Computed values

We ran optB86b-vdW on barium zinc gallium nitride (Ba4ZnGaN4) (space group No. 2) and found that its magnetic moment is 0.0 μB per atom.
When rubidium sodium calcium fluoride (Rb2NaCaF6) (space group No. 225) is calculated with r²SCAN, the magnetic moment is 0.1 μB per atom.
When TiFeZn4 (space group F-43m) is calculated with r²SCAN, the magnetic moment is 0.1 μB per atom.
When Pb3Bi2Po2S4 (space group No. 166) is calculated with HSE06+D3, the magnetic moment is 0.0 μB per atom.
We ran HSEsol on calcium aluminum carbide (CaAl2C2) (space group No. 164) and found that its magnetic moment is 0.0 μB per atom.
We ran GGA-PBEsol on intermetallic NiCo2CuSn2 (space group No. 71) and found that its magnetic moment is 0.1 μB per atom.
When intermetallic NbCoRhIr (space group No. 47) is calculated with r²SCAN, the magnetic moment is 0.0 μB per atom.
When ordered In1.75Ga0.25O3 (space group No. 15) is calculated with r²SCAN, the magnetic moment is 0.0 μB per atom.
We ran r²SCAN on MnIr3 (space group Pm-3m) and found that its magnetic moment is 0.6 μB per atom.
When Ga16SnGe7S8 (space group No. 82) is calculated with r2SCANh, the magnetic moment is 0.0 μB per atom.
We ran TPSS on scandium niobium vanadium oxide (Sc2NbVO7) (space group No. 8) and found that its magnetic moment is 0.2 μB per atom.
We ran r2SCAN+rVV10 on CaHg2ZnTe4 (space group I-4) and found that its magnetic moment is 0.0 μB per atom.
When zirconium ruthenium cobalt germanide (ZrRuCoGe) (space group No. 131) is calculated with r²SCAN, the magnetic moment is 0.3 μB per atom.
We ran r²SCAN on TiW2Mn4B4 (space group I4/mmm) and found that its magnetic moment is 0.0 μB per atom.
When lithium thallium molybdenum fluoride (Li2Tl3MoF9) (space group No. 164) is calculated with r2SCAN+U, the magnetic moment is 0.1 μB per atom.
We ran r2SCAN+rVV10 on cesium lithium americium bromide (Cs2LiAmBr6) (space group No. 225) and found that its magnetic moment is 0.6 μB per atom.
When magnesium mercury cadmium selenide (Mg2HgCdSe4) (space group No. 121) is calculated with HSE, the magnetic moment is 0.0 μB per atom.
When hafnium tantalum nitride (HfTa2N) (space group No. 129) is calculated with r²SCAN, the magnetic moment is 0.0 μB per atom.
When lithium manganese nitride (Li2MnN2) (space group No. 164) is calculated with r²SCAN, the magnetic moment is 0.0 μB per atom.
We ran r²SCAN on scandium zinc oxide (Sc3ZnO) (space group No. 176) and found that its magnetic moment is 0.2 μB per atom.
We ran r²SCAN on tantalum vanadium carbide (TaVC2) (space group No. 166) and found that its magnetic moment is 0.0 μB per atom.
When thallium scandium nitride (TlSc3N2) (space group No. 194) is calculated with r²SCAN, the magnetic moment is 0.0 μB per atom.
We ran HSE on β-HfMo2O8 (space group C2/c) and found that its magnetic moment is 0.0 μB per atom.
When copper cobalt chromium selenide (Cu3CoCr8Se16) (space group No. 115) is calculated with r²SCAN, the magnetic moment is 0.7 μB per atom.